Computed values

CsAg2Cl3 in Immm | r²SCAN+rVV10 shifted to the HSE06 gap | refractive index at long wavelengths: 1.84 | electronic permittivity: 3.37 | refractive index at 589 nm: 1.88 | birefringence at long wavelengths: 0.037 | birefringence at 589 nm: 0.043 | Abbe number: 30